Calculated properties

We ran r²SCAN+rVV10 on LiBi4S7 (P1, no. 1) and found that its unit-cell volume (24 atoms) is 593.8 Å³.